Rb2NaInCl6 in Fm-3m; DFT-LDA; 50th-percentile optical transition energy 9.084 eV
rhombohedral PtN₂O₂ in R3̄m, -1.2% strain applied along the [11̄00] axis; r2SCAN+D3(BJ); 50th-percentile optical transition energy 5.543 eV; ΔE vs. the undeformed cell 1.302 meV per atom; uniaxial normal stress (compression negative) -2.303 GPa
tetragonal Cs₅AuO₂Te in P4/mmm, +0.75% strain applied along the [001] axis; SCAN+rVV10; 50th-percentile optical transition energy 6.021 eV
orthorhombic In₅As₃S₃ in Pmm2; DFT (PBEsol); 50th-percentile optical transition energy 3.811 eV
rhombohedral CaSbO₃ in R3̄, in the unit cell of CaBiO₃; HSE06+BSE; 50th-percentile optical transition energy 5.492 eV